Li2CdSiSe3Te (space group No. 8) by HSE03 -> theoretical minimum direct energy gap 2.300 eV, m_h* (harmonic average over directions) 0.976 m0
CaLa2S2F4 (space group No. 139), valence-band holes by HSE06 + spin-orbit coupling -> thermopower S with 1e+18 carriers/cm³ at 900 K 703 μV K⁻¹, thermopower S with 1e+19 carriers/cm³ at 900 K 505 μV K⁻¹, thermopower S with 1e+20 carriers/cm³ at 900 K 314 μV K⁻¹, thermopower S with 1e+21 carriers/cm³ at 900 K 163 μV K⁻¹
Ta6W2Mo (space group No. 12) by r2SCAN -> EFG tensor eigenvalue V_zz for W 2.26 ×10²¹ V/m², (V_xx − V_yy)/V_zz at the W site 0.10, EFG tensor eigenvalue V_zz for Mo -3.39 ×10²¹ V/m², (V_xx − V_yy)/V_zz at the Mo site 0.01, size of the Mo NMR quadrupolar coupling C_Q 1.80 MHz, highest NQR transition frequency for Mo 0.540 MHz
RbU(BO3)2 (space group R-3) by r²SCAN+U -> EFG tensor eigenvalue V_zz for Rb 0.57 ×10²¹ V/m², (V_xx − V_yy)/V_zz at the Rb site 0.00, size of the Rb NMR quadrupolar coupling C_Q 1.85 MHz, highest NQR transition frequency for Rb 0.923 MHz, EFG tensor eigenvalue V_zz for B 2.63 ×10²¹ V/m², (V_xx − V_yy)/V_zz at the B site 0.00
LaFeSi2 (space group P21/m) by r2SCAN -> elastic tensor component C44 70.3 GPa, elastic tensor component C55 69.0 GPa, elastic tensor component C66 61.0 GPa, elastic tensor component C15 -11.2 GPa, elastic tensor component C25 16.1 GPa, elastic tensor component C35 -17.0 GPa
ScLaInSn (space group No. 216) by r2SCAN -> lowest optical phonon frequency at Γ (imaginary shown as negative) 108.6 1/cm
MgPd4Zn2Ga (space group P4/mmm), neutral Ga vacancy, 32-atom cell by r²SCAN+SOC -> DOS near E_F (about ±0.4 eV) 0.251 states/eV per atom
Cs2AgAs (space group Cmcm) by MGGAC -> theoretical minimum direct energy gap 1.508 eV
NaGdP4O12 (space group No. 14) by r2SCAN -> formation enthalpy -2.64 eV/atom
SnV2WO8 (space group No. 65) by r²SCAN+U -> average vanadium spin moment with its induced spin polarisation included 2 μB
zinc-blende GaP (space group No. 216), Cd on the Ga site adjacent to Si on the Ga site by HSE06 (remark: shallow levels aren't counted) -> stable charge state for all Fermi levels in the gap 0 e
SrZnPF (space group No. 129) by HSE06 + spin-orbit coupling -> a-axis Seebeck coefficient α_a (undoped, T = 900 K) -240 μV K⁻¹, thermoelectric power of the undoped crystal parallel to the c axis at 900 K -952 μV K⁻¹